Simulation summary

Ga2VMoO6 [C2/c] by hybrid DFT (HSE06) -> theoretical band gap 2.23 eV
N4 O1 Sr8 [F$\bar{4}$3m] by r2SCAN+rVV10 -> K/G 2.54, P-wave velocity V$_{P}$ 4.23 km s⁻¹, transverse elastic wave velocity v$_{t}$ 2.15 km s⁻¹, Debye velocity 2.41 km s⁻¹, Debye temperature 246 K, amorphous limit of the lattice thermal conductivity 0.56 W/(m·K)
Gd1 Re4 Si2 [Pnnm] by DFT (r2SCAN) (remark: metallic, and in good metals electrons carry most of the heat) -> K/G 2.23, P-wave velocity V$_{P}$ 5.32 km s⁻¹, transverse elastic wave velocity v$_{t}$ 2.82 km s⁻¹, Debye velocity 3.15 km s⁻¹, Debye temperature 372 K, amorphous limit of the lattice thermal conductivity 0.96 W/(m·K)
Cr1 Mg14 Sb1 [P$\bar{6}$m2] by DFT (r2SCAN) -> theoretical band gap 0.00 eV
Ba1 Cu1 Pd1 Sb2 [P4/nmm], (100) slab, d$_{slab}$ = 4.7 Å by r2SCAN+SOC (remark: doubtful) -> average DOS within approximately ±0.2 eV of the Fermi level 0.415 states/eV per atom
YFe2Si2 [I4/mmm], no spin by DFT (r2SCAN) -> ρ 5.78 g/cm^3, cohesive energy per atom 5.05 eV per atom, D(E$_{F}$) 0.699 per eV per atom
Ba3Cu2RuO9 [P-3m1], at 300 K by DFT (r2SCAN) -> median free path of the heat carriers 6.4 nm, median phonon group velocity (heat-carrying modes) 2.7 km s⁻¹, median phonon scattering time for heat-carrying modes 2.7 ps
Cr1 S2 [Pa$\bar{3}$] by hybrid DFT (HSE06) -> theoretical band gap 0.00 eV